At the r2SCAN+rVV10 level, La₅InTe₄ (I4/m, #87) shows a conventional cell volume (20 atoms) of 683.8 Å³. According to DFT (r2SCAN), Fe₂CoPt₂Ni (P4mm, #99) has a unit cell volume (6 atoms) of 77.58 Å³. According to DFT (r2SCAN), dimanganese antimonide (F4̄3m, #216) has a unit cell volume of 233.5 Å³ and a number of formula units Z of 4. According to DFT (r2SCAN), Fe₃CoAs₄ (Pm, #6) has a cell volume V (8 atoms) of 111.0 Å³.